PET-OMAD-S (machine-learned potential) run on In3Al2P4Sb (space group R3m) finished: cell volume V (hexagonal axes) = 744.2 Å³, number of formula units Z = 3
PBEsol run on NaLiSe (space group P42/mmc) finished: cell volume V = 133.7 Å³, number of atoms in the cell = 6
PBEsol run on KOs2O6 (space group Fm-3m) finished: cell volume V = 438.8 Å³, number of formula units Z = 4
PBEsol run on ZrTaV4 (space group I-4m2) finished: cell volume V = 182.8 Å³, number of atoms in the cell = 12
PBE run on fcc Ni finished: cell volume V = 43.61 Å³, number of atoms in the cell = 4
PET-OMAD-S (machine-learned potential) run on SbNb2AsO10 (space group Pm) finished: cell volume V (14 atoms) = 184.7 Å³
r2SCAN+D4 run on LuOF (space group R-3m) finished: cell volume V (hexagonal axes, 18 atoms) = 246.2 Å³
r2SCAN+rVV10 run on TiWO5 (space group P2_1) finished: cell volume V (28 atoms) = 313.9 Å³, volume per atom = 11.21 Å³
vdW-DF2 run on Na2SrSbH (space group P4/mmm) finished: cell volume V = 125.4 Å³, number of formula units Z = 1
r2SCAN+rVV10 run on Mo2TeS7 (space group P1) finished: cell volume V = 480.4 Å³, number of formula units Z = 2
HSEsol run on Ag2PdO2 (space group Immm) finished: cell volume V (Z = 2) = 132.9 Å³
r2SCAN run on HfSnPt2S8 (space group C2/m) finished: cell volume V = 521.6 Å³, number of atoms in the cell = 24